| compound | space group | system | method | remark | result |
|---|---|---|---|---|---|
| Cd₀.₅Mg₀.₅Te/InSb heterojunction on InSb(110) | - | - | HSE06+SOC | this method failed a lab check: barrier for electrons | ΔE_c (InSb relative to Cd₀.₅Mg₀.₅Te) -0.872 eV |
| HfScGa4 | Pmmm | 1 + 1 superlattice | SevenNet-0 (machine-learned potential) | - | bulk modulus K 103 GPa |
| Ga₄GeSb₂S(101) slab | I4̄2m, no. 121 | - | r2SCAN+rVV10 | - | surface energy per unit area 0.71 J/m^2 |
| Na2NpVO6 | C2/m | - | r2SCAN meta-GGA | - | abs(m_spin) on Np (SOC) 0.90 μB; abs(m_spin) on V (SOC) 0.71 μB |
| Mg₂Li₂P₃O₉N | P2₁3, no. 198 | point defect Cl_O, site 12b at 0.01 0.89 0.21 | HSE06 hybrid DFT | - | (1+/1−) CTL above the VBM 4.43 eV; (1+/1−) CTL below the CBM 3.02 eV |
| Ba3YInS6 | R-3c | at 300 K | r2SCAN+rVV10 | - | phononic part of the thermal conductivity for heat flow along the crystallographic a axis 1.8 W m-1 K-1; b-axis lattice thermal conductivity 1.8 W m-1 K-1; lattice part of the thermal conductivity along c 2.5 W m-1 K-1 |
| V-Mo-Al compound V₆Mo₅Al | Immm, no. 71 | - | r2SCAN meta-GGA | - | imaginary part of the interband dielectric function at 3 eV 24; imaginary part of the interband dielectric function at 5 eV 14 |
| molybdenum aluminum carbide (Mo₂AlC) | R3m, no. 160 | - | r2SCAN meta-GGA | - | C11 354 GPa; C12 96.2 GPa; C13 147 GPa; C33 364 GPa; C44 137 GPa; C14 -13.7 GPa |